Crystal & Space group & System & Theory & Work function [eV] \\
\hline
L12 Ni$_3$Pt & - & (100) face, terminated by 2 Ni, with NiPt beneath & r2SCAN & 4.89 \\
MgScRhPd & F-43m & (110) surface, 6.7 Å film & vdW-DF3-opt1 & 4.20 \\
Zr$_5$CuBi$_3$ & #193 & (0001) face, terminated by half a layer of Zr$_2$Cu, with Zr$_3$Bi$_3$ beneath & r2SCAN & 3.33 \\
Sr2CoGeO6 & P4/mmm & (113) surface & r2SCAN & 5.43 \\
InSnO$_2$ & #166 & (01$\bar{1}$5) face & RPBE & 4.02 \\
CaZnGe & #187 & (11$\bar{2}$0) face, t$_{film}$ = 4.2 Å & vdW-DF3-opt2 & 3.56 \\
TaNiP$_8$ & #163 & (0001) face, P-terminated, with 3 P beneath & r2SCAN & 5.04 \\
Ca5V3O12 & Pnma & (011) surface & r2SCAN & 3.60 \\
Pd$_8$ZnIn$_2$ & #12 & (110) face, t$_{film}$ = 11.7 Å & r2SCAN & 4.45 \\
KCo2Al8Si & Cmmm & (221) surface, no spin & r2SCAN & 4.01 \\
antiperovskite PdCu$_3$N & - & (110) face, terminated by half a layer of Cu, with PdCuN beneath & r2SCAN & 4.67 \\
NaIrIn$_5$ & #123 & (102) face & r2SCAN & 3.80 \\